Simulation summary

| Formula | Space group | Case | Theory | Result |
|---|---|---|---|---|
| UNi2P2 | I4/mmm | - | PBEsol+SOC | total magnetic moment per atom 0.27 μ_B/atom |
| monoclinic Ba3V4(PO4)6 | P2_1 | - | r2SCAN+U | O 2p orbital occupancy per atom 5.1; O 2p-band center vs. VBM (occupied states) -4.47 eV |
| rhombohedral SrCa7Mn7TiO24 | R3m | - | r2SCAN+U | volume magnetization μ0M 0.083 T |
| tetragonal Pt6InSn | P4/mmm | - | r2SCAN | unscreened Drude plasma energy 2.95 eV; lowest plasmon excitation energy 19.99 eV; absorptance averaged over the solar spectrum in the opaque limit 39 %; luminous transmittance T_lum for a 10 nm thin film 10 %; width of the energy range where the principal components of Re ε differ in sign 0.00 eV; mean imaginary part of the interband dielectric function from 800 to 2500 nm 30 |
| rhombohedral CuAlSn2O6 | R3 | at 16 GPa | HSE06 | V/N 10.0 Å³/atom |
| tetragonal La2Pd5Zn | I4mm | - | r2SCAN | mean net atomic charge of La from Bader analysis 1.55 e; mean net atomic charge of Pd from Bader analysis -0.66 e; mean net atomic charge of Zn from Bader analysis 0.19 e |
| Mg0.25Zn0.75SiP2 | I-42d | random alloy | r2SCAN | V/N 19.4 Å³/atom |
| tetragonal CaIn2Ga2 | I4/mmm | - | r2SCAN | heat of formation -0.35 eV per atom |
| tetragonal LiDyOSe | P4/nmm | - | the Bethe-Salpeter equation for an X-ray absorption spectrum (on r2SCAN's bands) | O K-edge XANES first-peak cross section (BSE) 1.77 Mb |
| trigonal TaVCSe2 | P3m1 | - | rVV10 | softest optical mode frequency at q = 0 (negative if unstable) 100.1 1/cm |
| monoclinic K2S2O7 | C2/c | - | r2SCAN | second-order elastic constant C11 51.6 GPa; second-order elastic constant C12 15.2 GPa; second-order elastic constant C13 13.2 GPa; second-order elastic constant C22 56.0 GPa; second-order elastic constant C23 16.0 GPa; second-order elastic constant C33 57.7 GPa |
| tetragonal Ba2AuInO4 | P4/mmm | - | r2SCAN | B 94.3 GPa |
| monoclinic U2O3Cl4 | C2/m | - | r2SCAN+rVV10 | electron m* at 2° relative to the c axis 3.8 m0; electron effective mass along [010] 15 m0; effective mass of electrons at an angle of 2° to the normal of the (100) plane 17 m0 |
| Ni5MnO4(BO3)2 | Pnma | - | r2SCAN+U | total magnetic moment per atom 0.00 μ_B/atom |
| tetragonal HfTiFe2Ir2Al2 | P-4m2 | - | r2SCAN | magnitude of the Ti quadrupole coupling constant 0.280 MHz; highest nuclear quadrupole resonance frequency of titanium 0.060 MHz; Fe-site Vzz -0.24 ×10²¹ V/m²; Fe-site field-gradient asymmetry parameter 0.40 |
| monoclinic Sr2Pd2Bi | C2/c | - | r2SCAN+rVV10 | Pd 4d orbital occupancy per atom 9.6; band center ε_4d − EF of occupied Pd states -2.63 eV; Bi 6s orbital occupancy per atom 1.8; band center ε_6s − EF of occupied Bi states -11.16 eV; Bi 6p orbital occupancy per atom 4.2; band center ε_6p − EF of occupied Bi states -2.67 eV |